Simulation summary

RbGeF$_5$ (#123) by r2SCAN meta-GGA -> mean net atomic charge of Rb from Bader analysis 0.94 e, mean net atomic charge of Ge from Bader analysis 2.81 e, mean net atomic charge of F from Bader analysis -0.75 e
WK$_4$O$_5$ (#79), -1% biaxial strain parallel to (110) by HSE06 hybrid DFT -> cell volume per atom 17.9 Å³/atom